Within r2SCAN+rVV10, trigonal strontium calcium sulfide (Sr2CaS3) in P-3m1 is found to have a u_rms,∥c(Sr, 298 K) of 0.089 angstrom, a root mean square atomic displacement (Sr, ⊥ c, 298 K) of 0.088 angstrom, a u_rms,∥c(Ca, 298 K) of 0.090 angstrom, a root mean square atomic displacement (Ca, ⊥ c, 298 K) of 0.094 angstrom, a u_rms,∥c(S, 298 K) of 0.090 angstrom and a root mean square atomic displacement (S, ⊥ c, 298 K) of 0.090 angstrom. tetragonal barium palladium antimonide (BaPd2Sb2) in P4/nmm was studied in HSE06, where its theoretical E_gap equals 0.00 eV. tetragonal Co-Ag compound CoAg7 in I4/mmm (at the lattice parameters of CoPd7) was studied in PBEsol+DMFT, where its maximum dynamically screened moment of a d shell in the paramagnetic state equals 1.728 μ_B and its largest instantaneous d-shell magnetic moment equals 1.882 μ_B. Within r2SCAN, Mn4FeS5 in P4/nmm is found to have a formation energy per atom of -0.94 eV/atom.